DFT results

We ran PBEsol on zirconium tungsten carbide (ZrWC$_{2}$) [P-6m2] and found that its S(298.15 K) is 71.92 J/(mol K).
We ran PET-OMAD-S (machine-learned potential) on Ga2InAs2Sb [I-4m2] and found that its softest optical mode frequency at q = 0 (negative if unstable) is 54.90 cm^-1, its directionally averaged linear coefficient of thermal expansion (CTE) at 300 K is 6.602 10⁻⁶/K, its Grüneisen parameter at 300 K is 0.722, its isobaric heat capacity C$_{p}$ at T = 300 K is 142.80 J/(mol K) and its S(298.15 K) is 226.02 J/(mol K).
When B20 PtAl [P213] is calculated with PET-OMAD-S (machine-learned potential), the softest optical mode frequency at q = 0 (negative if unstable) is 89.64 cm^-1, the directionally averaged linear coefficient of thermal expansion (CTE) at 300 K is 10.45 10⁻⁶/K, the Grüneisen parameter at 300 K is 2.186, the isobaric heat capacity C$_{p}$ at T = 300 K is 46.54 J/(mol K) and the S(298.15 K) is 62.94 J/(mol K).
When B2 ScCd [Pm-3m] is calculated with PBEsol, the directionally averaged linear coefficient of thermal expansion (CTE) at 300 K is 12.49 10⁻⁶/K, the Grüneisen parameter at 300 K is 1.478, the isobaric heat capacity C$_{p}$ at T = 300 K is 50.20 J/(mol K) and the S(298.15 K) is 80.50 J/(mol K).
We ran PET-OMAD, quasi-harmonic to first order, at constant pressure (on a structure that the potential relaxed and DFT didn't) on Tl2PbSb [P4/nmm] and found that its constant-pressure heat capacity at 300 K from a machine-learning potential is 105.2 J/(mol K).
We ran PBEsol, quasi-harmonic to first order, at constant pressure, with the electrons' part, if any on Mg2Rh5GeB2 [P4/mbm] and found that its C$_{p}$ at 300 K (PBEsol) is 222 J/(mol K).
When the Ru-Ni compound Ru$_{3}$Ni [P-6m2] is calculated with PET-OMAD-S (machine-learned potential), the softest optical mode frequency at q = 0 (negative if unstable) is 130.3 cm^-1, the directionally averaged linear coefficient of thermal expansion (CTE) at 300 K is 7.110 10⁻⁶/K, the in-plane (⊥ c) coefficient of linear thermal expansion at 300 K is 5.564 10⁻⁶/K, the linear thermal expansion coefficient parallel to the c axis at 300 K is 10.20 10⁻⁶/K, the Grüneisen parameter at 300 K is 2.055 and the isobaric heat capacity C$_{p}$ at T = 300 K is 93.48 J/(mol K).
We ran r2SCAN, harmonic on potassium tin oxide (K$_{2}$Sn$_{2}$O$_{3}$) [R32] (element: K) and found that its upper-to-lower edge frequency ratio of the lowest phonon band gap (r2SCAN, 1 if no gap) is 1.79, its zero-point energy (ZPE) calculated with r2SCAN is 40.0 meV per atom, its harmonic vibrational entropy at 298 K from r2SCAN is 235.9 J/(mol K), its potassium phonon band centre ω$_{av}$ (r2SCAN) is 117 cm^-1 and its r²SCAN average force constant of potassium is 34 N/m.